Computed values

Within PBEsol + spin-orbit coupling, Nb3AsTe3 (space group P63/m) is found to have a resistivity at 300 K of 95 μΩ cm.
Sr6Ca2Co3Fe5O24 (space group P2, no. 3) was studied in HSE06, where its sizes of the largest moments within atomic spheres (Fe) equals 3.46 μB, its sizes of the largest moments within atomic spheres (Co) equals 2.64 μB and its sizes of the largest moments within atomic spheres (O) equals 0.20 μB.
CaTiF6 (space group Fm-3m, no. 225) ((001)-plane biaxial strain: +1%) was studied in PET-MAD-S 1.6 (machine-learned potential), where its energy relative to the unstrained cell equals 1.905 meV/atom and its mean in-plane stress, positive in tension equals 1.704 GPa.
Within r2SCAN, AlSiO3 (space group P-31m, no. 162) is found to have a mean electronic relative permittivity of 3.039, a long-wavelength refractive index (mean over directions) of 1.743 and a birefringence (extraordinary less ordinary index) of -0.032.
Within r2SCAN, BaYMn4P4 (space group P4/mmm, no. 123) is found to have a volume of 18 Å³ per atom.
Electrons in As2Te2S (space group P-1) was studied in HSE06 + spin-orbit coupling, where its highest power factor over relaxation time (with a coefficient of at least 100 microvolt per K, 300 K) equals 14 ×10¹⁰ W/(m K² s).
TaAl3 on GaN(000-1) was studied in r2SCAN, where its interface energy equals -0.25 J/m².
RbK2AuO2 (space group Pnnm) was studied in r2SCAN, where its bulk modulus equals 26 GPa.
K4La3BiS8 (space group R-3m, no. 166) was studied in r2SCAN + spin-orbit coupling, where its valence spin splitting equals 0.00 meV, its valence spin splitting coefficient α equals 0.00 eV Å, its conduction spin splitting equals 0.00 meV and its conduction spin splitting coefficient α equals 0.00 eV Å.
Within mBEEF, Ti6C5N (space group C2/m, no. 12) is found to have a density of states within about 0.4 eV of the Fermi level of 0.180 states/eV per atom.
MgS0.75Te0.25/InP on InP(110) was studied in HSE06 + spin-orbit coupling, where its hole barrier from the first layer into the second equals -0.848 eV, its calculated first layer's gap equals 3.026 eV and its calculated second layer's gap equals 1.384 eV.
La2AgAu3Al4 (space group P-4m2, no. 115) was studied in r2SCAN, where its nearest neighbours (Au–Al) equals 2.54 Å, its nearest neighbours (Ag–Al) equals 2.62 Å and its nearest neighbours (La–Al) equals 3.39 Å.